1. orthorhombic Al2Se2S (Imm2), at 600 K: r²SCAN+rVV10 cubic force at classical thermal amplitudes (% of harmonic) 24, percentage of the inverse lifetime of heat-carrying phonons due to four-phonon collisions 19, percentage of lattice thermal conductivity from wave-like tunnelling 2
2. Cr6SnPb (Pm-3): r2SCAN meta-GGA DOS near EF (about ±0.2 eV) 0.990 states/eV per atom
3. rhombohedral ordered Sn1.5Si1.5N4 (R3): DFT (PBEsol) (remark: doubtful) harmonic average of the effective mass of holes over crystal directions 1.313 mₑ
4. orthorhombic Y3VO7(001) surface (C222_1), outermost layer O, subsurface O and YV, from the bulk band edges: r2SCAN meta-GGA CBM depth below vacuum 4.60 eV
5. tetragonal ZrTi2PdN (P4/mmm): r2SCAN meta-GGA rigidity modulus 92.1 GPa, elastic modulus (E) 237 GPa, Poisson's ratio 0.29, crystallographic density Dx 6.84 g/cm³, bulk modulus 184 GPa, A^U 0.32
6. orthorhombic Sc3Pt2Ga (Immm), +1% biaxial strain in the (010) plane: SevenNet-0 (machine-learned potential) average volume per atom 19.3 Å³/atom
7. MgHgTe2 (P-4m2): r²SCAN and r²SCAN+rVV10 (remark: signs depend on the cell's orientation) electro-optical coefficient r51 11.9 pm/V, electro-optical coefficient r13 7.10 pm/V
8. tetragonal RbLiMnTe2 (I-4m2): r²SCAN+rVV10 conduction-band effective mass parallel to the ab plane 1.3 mₑ, electron m* (∥ c) 16 mₑ
9. 58HfO2–13.6Al2O3–18.2SrO–10.2TiO2 glass (mol%): r2SCAN meta-GGA (remark: a learned potential made the glass) dielectric constant κ (static) 15.554
10. hexagonal Ba3YTc2O9 (P6_3/mmc): r2SCAN meta-GGA 5d-projected local density of states at the Fermi level per eV per barium atom 0.058, 4d-projected local density of states at the Fermi level per eV per yttrium atom 0.025, 4d-projected local density of states at the Fermi level per eV per technetium atom 1.62, 2p-projected local density of states at the Fermi level per eV per oxygen atom 0.26
11. monoclinic Sr8Mn3N8(11-1) surface (C2/m): r2SCAN meta-GGA surface energy 0.71 J m-2
12. HgTl2Te (R-3m): r²SCAN+rVV10 centroid of the occupied Te 5s PDOS (E_VBM = 0) -10.88 eV, Te 5p orbital occupancy per atom 4.3, centroid of the occupied Te 5p PDOS (E_VBM = 0) -2.18 eV
13. tetragonal Na3CrO8 (I-42m): HSE06 hybrid DFT magnetization M 0.08 μB/atom
14. LaIrAl4 (Cmcm): r2SCAN meta-GGA R(450 nm) 52 %, R(550 nm) 54 %, R(633 nm) 59 %, R(650 nm) 60 %
15. SrCa6Pd3O12 (P1): r2SCAN meta-GGA average volume per atom 12.9 Å³/atom
16. rhombohedral LiCdTeI (R3m): r²SCAN+rVV10 minimum lithium–tellurium bond distance d_min 2.74 angstrom, minimum cadmium–tellurium bond distance d_min 2.78 angstrom, minimum lithium–iodine bond distance d_min 2.79 angstrom